First-principles data

Crystal; Symmetry; System; Functional; Average effective mass of holes in HSE06 neglecting spin–orbit interaction [m0]
rhombohedral InSbTe3; R3m; carriers: holes; HSE06 without spin-orbit coupling, averaged at 300 K, over all directions; 0.39